crystal, space group, case, functional, electron effective mass [electron masses]
GePH, "Cmc2_1, No. 36", -, r²SCAN+rVV10, 0.29
Na2SiMoN4, "I-4, No. 82", +3% biaxial strain in the (001) plane, AM05, 1.08
K4Zn3SnF12, "Im-3m, No. 229", -, r²SCAN, 1.20
Li3MnH7, "Cm, No. 8", -, r²SCAN, 1.80
C12H13N3, "P-1, No. 2", -, r²SCAN+rVV10, 3.90
PbLa2O4, "Cmcm, No. 63", -, PBEsol+D3, 0.63
Cd6Te3S2Se, "Cm, No. 8", -, r²SCAN, 0.11
Cu2HgSiS4, "I-42m, No. 121", -, GGA-PBEsol, 0.13